Simulation summary

InSb2Se3 (P-3m1) | r2SCAN+rVV10 | V/N 27.5 Å³/atom
Pb2GeSn (Pmm2), under 4.5 GPa pressure | HSE06 | V/N 31.9 Å³/atom
Al2SSe2 (C2/m) | PET-MAD-S 1.6 (machine-learned potential) | bulk modulus K 54 GPa
LiAu2 (Fd-3m) | LDA | lowest zone-center optical phonon frequency (negative if imaginary) 33.24 cm-1
a-Ti33.33O66.67 (at.%), interstitial Au atom (Au_i), avg. over sites | HSE06 (remark: this method failed its lab check; a learned potential made the glass; the carrier often lies away from the defect) | E(1+/0) - E_VBM 3.56 eV | donor ionization energy (1+/0) 0.68 eV | acceptor ionization energy (0/1−) 3.54 eV | E_CBM - E(0/1−) 0.71 eV | E(1+/1−) - E_VBM 3.55 eV | E_CBM - E(1+/1−) 0.69 eV
Ti2CrNi9 (P4/mmm) | r2SCAN | CIELAB lightness 85 | color coordinate a* 2 | yellowness (b*) -2 | chroma C* 2
NbMoSi4 (P4/mmm) | r2SCAN | N(E) within ~0.2 eV of EF 0.229 states/eV per atom | Drude plasma energy ħω_p averaged over directions 3.698 eV | ωp (basal plane) 4.240 eV | unscreened plasma frequency along c 2.254 eV | (ρλ)_avg over directions 22.48 10⁻¹⁶ Ω m² | ab-plane ρ × λ 17.31 10⁻¹⁶ Ω m²
Sr3SeO6 (P21/c), holes | HSE06 + SOC (remark: The holes are so heavy that they may hop rather than move in bands, which the calculation assumes) | peak relaxation-time-normalized power factor at 600 K 11 ×10¹⁰ W/(m K² s) | peak relaxation-time-normalized power factor at 900 K 14 ×10¹⁰ W/(m K² s)
Ba2Pt3IrO12 (C2/m) | r2SCAN | plasma frequency 1.36 eV | root-mean-square Fermi velocity 1.93 ×10⁵ m/s | bulk resistivity × electron mean free path 56.4 ×10⁻¹⁶ Ω m² | smallest principal plasma frequency 0.61 eV | largest principal plasma frequency 1.85 eV | resistivity–mean free path product along the best axis 33.1 ×10⁻¹⁶ Ω m²
In3Ga2B2Bi7 (R3m) | r2SCAN (remark: without LO-TO splitting) | top zone-centre optical mode 453 cm-1
CaSi(PO4)2 (P-3) | r2SCAN | Si 3p electron count per atom (filled states) 1.0 | VBM-referenced center of mass of the occupied Si 3p partial DOS -7.44 eV | P 3p electron count per atom (filled states) 1.1 | VBM-referenced center of mass of the occupied P 3p partial DOS -5.59 eV | O 2p electron count per atom (filled states) 5.1 | VBM-referenced center of mass of the occupied O 2p partial DOS -3.12 eV
ScGeSe (P4/nmm) | r2SCAN | theoretical bandgap energy 0.00 eV
Mg2HgZnS4 (I-42m) | r2SCAN | Mg root mean square displacement (1D RMSD) at 298 K 0.113 Å | Hg root mean square displacement (1D RMSD) at 298 K 0.143 Å | Zn root mean square displacement (1D RMSD) at 298 K 0.113 Å | S root mean square displacement (1D RMSD) at 298 K 0.106 Å
Rb2LiNpCl6 (C2/m) | r2SCAN+U | mean Bader atomic volume of rubidium 29.8 Å^3 | mean Bader atomic volume of lithium 3.8 Å^3 | mean Bader atomic volume of neptunium 20.6 Å^3 | mean Bader atomic volume of chlorine 34.5 Å^3
TcBe16Sn15As32 (P-4), (1 1 1) surface plane | r2SCAN | E_surf 0.87 J m-2
NbRuIrCo (Pmmm) | HSE06 (remark: without LO-TO splitting) | top zone-centre optical mode 228 cm-1